Simulation summary

r2SCAN, harmonic run on CuSbSe (space group Pnma, No. 62) finished: ratio of the lowest phonon gap's upper edge to its lower (1 if there is no gap) by r2SCAN = 1.11, zero-point energy by r2SCAN = 24.1 meV per atom, vibrational entropy at 298 K by r2SCAN = 121.8 J/(mol K)
PET-MAD, harmonic, on a structure that the potential relaxed and DFT didn't run on Ti4InN5 (space group R-3m, No. 166) finished: ratio of the lowest phonon gap's upper edge to its lower (1 if there is no gap) by a learned potential = 1.06, zero-point energy by a learned potential = 69.0 meV per atom, vibrational entropy at 298 K by a learned potential = 177 J/(mol K)
r2SCAN, quasi-harmonic to first order, at constant pressure, with the electrons' part, if any run on Mg23Ba6 (space group Fm-3m, No. 225) finished: heat capacity at constant pressure at 300 K by r2SCAN = 719 J/(mol K)
r²SCAN run on Ga2Pt2ScBa (space group P-3m1, No. 164) finished: energy above hull = 9 meV/atom, cohesive energy = 4.88 eV/atom, states at Fermi level = 0.52 per eV per atom, unenhanced Sommerfeld coefficient = 7.38 mJ/(mol K²), density = 8.99 g/cm³, formation energy with spin-orbit coupling = -1.017 eV/atom
r2SCAN, harmonic, at constant volume run on GaTi4C2 (space group P63/mmc, No. 194) finished: harmonic heat capacity at 298 K by r2SCAN = 135.8 J/(mol K)
r²SCAN run on VPu3Na3S8 (space group R-3m, No. 166) finished: energy above hull = 21 meV/atom, cohesive energy = 4.49 eV/atom, states at Fermi level = 0.51 per eV per atom, unenhanced Sommerfeld coefficient = 17.8 mJ/(mol K²), density = 5.15 g/cm³, formation energy with spin-orbit coupling = -1.739 eV/atom
PBEsol+DMFT run on Hf2Mo (space group Cmcm) finished: electronic heat capacity coefficient γ = 8.388 mJ/(mol K²)
r²SCAN run on PuPa2Ca3N6 (space group C2/m, No. 12) finished: energy above hull = 56 meV/atom, cohesive energy = 5.87 eV/atom, states at Fermi level = 0.41 per eV per atom, unenhanced Sommerfeld coefficient = 11.6 mJ/(mol K²), density = 8.14 g/cm³, formation energy with spin-orbit coupling = -1.641 eV/atom
r²SCAN run on ZnAuCaGe2 (space group I-4m2, No. 119) finished: energy above hull = 47 meV/atom, cohesive energy = 3.39 eV/atom, states at Fermi level = 0.20 per eV per atom, unenhanced Sommerfeld coefficient = 2.40 mJ/(mol K²), density = 7.59 g/cm³, formation energy with spin-orbit coupling = -0.454 eV/atom
PBEsol+DMFT run on La2Pd2PBiO2 (space group P4mm) finished: electronic heat capacity coefficient γ = 8.664 mJ/(mol K²)
r²SCAN run on Mg5LaGe2 (space group Immm, No. 71) finished: energy above hull = 60 meV/atom, cohesive energy = 2.89 eV/atom, states at Fermi level = 0.33 per eV per atom, unenhanced Sommerfeld coefficient = 6.32 mJ/(mol K²), density = 3.71 g/cm³
r²SCAN run on CaAl2Si2 (space group I4/mmm) finished: energy above hull = 116 meV/atom, cohesive energy = 3.96 eV/atom, states at Fermi level = 0.28 per eV per atom, unenhanced Sommerfeld coefficient = 3.30 mJ/(mol K²), density = 2.63 g/cm³; vs experiment: CaAl2Si2 (CaAl2Si2 type, P-3m1): Sommerfeld coefficient = 0.52 mJ/(mol K²) (relaxation calorimetry)
r2SCAN+rVV10 run on SbBrO2F6 (space group P2/c, No. 13) finished: vibrational entropy (50 K) = 40 J/(mol K), vibrational entropy (100 K) = 101 J/(mol K), vibrational entropy (200 K) = 200 J/(mol K), vibrational entropy (298 K) = 275 J/(mol K), vibrational entropy (600 K) = 427 J/(mol K), vibrational entropy (1000 K) = 549 J/(mol K)
r²SCAN run on Ru4NiZr5 (space group P4/mmm, No. 123) finished: energy above hull = 36 meV/atom, cohesive energy = 6.46 eV/atom, states at Fermi level = 0.31 per eV per atom, unenhanced Sommerfeld coefficient = 7.3 mJ/(mol K²), density = 8.90 g/cm³
r²SCAN run on Os3CeTl2O12 (space group R-3m, No. 166) finished: energy above hull = 97 meV/atom, cohesive energy = 5.14 eV/atom, states at Fermi level = 0.34 per eV per atom, unenhanced Sommerfeld coefficient = 14.6 mJ/(mol K²), density = 7.75 g/cm³, formation energy with spin-orbit coupling = -1.425 eV/atom
PBEsol+DMFT run on NiCu3Ti2 (space group Cmmm, No. 65) finished: electronic heat capacity coefficient γ = 22.308 mJ/(mol K²)